First-principles data

According to DFT (r2SCAN), CuGe₂P₃ (space group Imm2) (on the lattice of CuSi2P3) has a mean nearest-neighbour distance of 2.216 Å and an average nearest-neighbor distance at the 4-coordinate Ge site of 2.295 Å.
At the DFT (PBEsol) level, RhAsSe (space group P2₁3) (+1.5% biaxial strain in the (111) plane) shows a static dielectric constant of 26.9.
According to r²SCAN+U shifted to the HSE06 gap, AcCoSeO₆ (space group P312) has a long-wavelength refractive index of 2.01, an optical dielectric constant of 4.06, a refractive index at 589 nm of 2.06, a long-wavelength Δn of 0.062, an optical birefringence at 589 nm of 0.075 and an Abbe number of 30.
According to r²SCAN+rVV10, CoAl (110) deposited on LiCl (001) (rock salt type) (remark: this method failed a lab check: a work of adhesion's change between two substrates) has a work of separation (WoS) of 0.26 J m-2, an adhesion energy Wad (capped at twice the metal's surface energy) of 0.26 J m-2 and a wetting angle θ of 155 degrees.
At the bond-order (force field) level, zinc telluride (+3% shear strain between [110] and [001]) shows an energy relative to the unstrained structure of 2.024 meV atom⁻¹ and a shear component of the stress tensor of 0.785 GPa.
According to r²SCAN+rVV10 with HSE06 band edges, Cu (100)/AlInP₂ (001) [zincblende (100)] (remark: this method failed a lab check: a barrier's change between two metals on one substrate) has a ΦBn of 0.92 eV and a ΦBp of 1.26 eV.
At the r²SCAN+rVV10 level, C₁₂H₁₄N₄NiO₆ (space group P1̄) shows a bulk/shear modulus ratio of 1.95, a longitudinal sound velocity vL of 4.15 km s⁻¹, a vt of 2.29 km s⁻¹, a mean sound velocity vm of 2.55 km s⁻¹, a Debye temperature (ΘD) of 364 K and a minimum lattice thermal conductivity of 1.1 W m-1 K-1.
According to DFT (r2SCAN), amorphous Si₀.₆₅B₀.₂₆Al₀.₀₉O₁.₈₂₅ (remark: a learned potential made the glass) has a DC dielectric constant of 3.804.
At the r²SCAN+rVV10 with HSE06 band edges level, LuPd (100)/AlGa₃N₄ (010) [wurtzite (11-20)] (remark: this method failed a lab check: a barrier's change between two metals on one substrate) shows a ΦBn of 0.96 eV and a ΦBp of 2.77 eV.
According to r²SCAN+U, SrLaMnRuO₆ (space group Pc) has an opposite-spin valence band edge below the VBM of 0.86 eV and an opposite-spin conduction band edge above the CBM of 1.99 eV.
At the DFT (r2SCAN) level, ScZr₂Zn₉ intermetallic (space group R3̄m) shows a Zr quadrupolar coupling magnitude of 10.3 MHz and a highest pure quadrupole resonance frequency of zirconium of 3.09 MHz.
According to DFT (r2SCAN), La₄SnBi₂ intermetallic (space group I4̄2d) has an avg. spin mag. moment per La (own + induced) of 0.45 Bohr magnetons.
According to AM05, CaMgAu₂ intermetallic (space group P4/mmm) has a lowest zone-center optical phonon frequency (negative if imaginary) of 67.33 cm⁻¹.
According to PET-MAD-S 1.6 (machine-learned potential), hafnium titanium antimonide (HfTiSb) (space group P4/nmm) (remark: without LO-TO splitting) has a highest Γ-point phonon frequency of 302 cm⁻¹.
According to r²SCAN+rVV10, lanthanum platinum telluride (La₂PtTe) (space group R3̄m) has an average imaginary part of the interband relative permittivity (800–2500 nm) of 18.
At the DFT (r2SCAN) level, CaIrGe (space group P21/c) shows a formation energy from the elements of -0.70 eV/atom.